When SrPdIn₅ (space group P4/mmm) is calculated with r2SCAN, the energy above the convex hull is 43 meV/atom, the E_coh is 3.01 eV atom⁻¹, the DOS(E_F) is 0.37 per eV per atom, the unrenormalised electronic heat capacity coefficient is 6.16 mJ/(mol K²) and the D_calc is 7.29 g/cm³.

We ran r2SCAN on Th₂Fe₂Sn₂C (space group C2/m) and found that its energy above the convex hull is 49 meV/atom, its E_coh is 5.41 eV atom⁻¹, its DOS(E_F) is 0.32 per eV per atom, its unrenormalised electronic heat capacity coefficient is 5.32 mJ/(mol K²), its D_calc is 9.42 g/cm³ and its energy of formation including the spin-orbit interaction is -0.362 eV atom⁻¹.

We ran r²SCAN+rVV10 on a-SiO₂-MgO (molar ratio 95:5) (remark: a learned potential made the glass) and found that its vibrational entropy at room temperature is 1.70 k_B per atom and its ZPE is 104 meV/atom.

We ran r2SCAN on Sc5NSe4 (space group I4/m) and found that its energy above the convex hull is 107 meV/atom, its E_coh is 5.30 eV atom⁻¹, its DOS(E_F) is 0.42 per eV per atom, its unrenormalised electronic heat capacity coefficient is 9.9 mJ/(mol K²) and its D_calc is 4.91 g/cm³.

In the lab, TiAl3 (γ, I4/mmm) shows a standard entropy of 94.6 J/(mol K) (298 K). In the lab, TiAl3 (I4/mmm) shows a linear thermal expansion coefficient of 10.65 10⁻⁶/K (293 to 1143 K) and a heat capacity of 98.38 J/(mol K) (298 K). We ran PBEsol on L12 TiAl₃ (space group Pm-3m) and found that its directionally averaged linear coefficient of thermal expansion (CTE) at room temperature is 11.62 10⁻⁶/K, its macroscopic Grüneisen parameter at room temperature is 1.618, its C_P(T = 300 K) is 90.92 J/(mol K) and its standard entropy at 298.15 K is 90.92 J/(mol K).

We ran PBEsol+DMFT on Mn₃SiC (space group I4/mcm) and found that its coefficient of the T-linear term in the electronic heat capacity is 47.550 mJ/(mol K²).

When BaCa₂Bi₂ (space group P-3m1) is calculated with PBEsol, the lowest zone-centre optic mode frequency (negative when imaginary) is 54.65 1/cm, the directionally averaged linear coefficient of thermal expansion (CTE) at room temperature is 13.90 10⁻⁶/K, the macroscopic Grüneisen parameter at room temperature is 1.159, the C_P(T = 300 K) is 123.50 J/(mol K) and the standard entropy at 298.15 K is 234.20 J/(mol K).

We ran r2SCAN on ZrMn₂SiC (space group Cmcm) and found that its energy above the convex hull is 124 meV/atom, its E_coh is 5.37 eV atom⁻¹, its DOS(E_F) is 0.51 per eV per atom, its unrenormalised electronic heat capacity coefficient is 6.00 mJ/(mol K²) and its D_calc is 6.25 g/cm³.

When NaTbP₂S₆ (space group P-1) is calculated with r2SCAN, the phonon entropy S_ph(50 K) is 34 J/(mol K), the phonon entropy S_ph(100 K) is 98 J/(mol K), the phonon entropy S_ph(200 K) is 207 J/(mol K), the phonon entropy S_ph(298 K) is 287 J/(mol K), the phonon entropy S_ph(600 K) is 447 J/(mol K) and the phonon entropy S_ph(1000 K) is 571 J/(mol K).

When Zr₆Ru₅Ir (space group Immm) is calculated with r2SCAN, the energy above the convex hull is 17 meV/atom, the E_coh is 6.81 eV atom⁻¹, the DOS(E_F) is 0.40 per eV per atom, the unrenormalised electronic heat capacity coefficient is 11.4 mJ/(mol K²), the D_calc is 9.91 g/cm³ and the energy of formation including the spin-orbit interaction is -0.745 eV atom⁻¹.

We ran r²SCAN+rVV10 on CdIn₄P₄Se (space group R3m) and found that its phonon entropy S_ph(50 K) is 56 J/(mol K), its phonon entropy S_ph(100 K) is 133 J/(mol K), its phonon entropy S_ph(200 K) is 256 J/(mol K), its phonon entropy S_ph(298 K) is 343 J/(mol K), its phonon entropy S_ph(600 K) is 509 J/(mol K) and its phonon entropy S_ph(1000 K) is 635 J/(mol K).

We ran PBEsol+DMFT on Ta₂Ti₃C₅ (space group Immm) and found that its coefficient of the T-linear term in the electronic heat capacity is 6.82 mJ/(mol K²).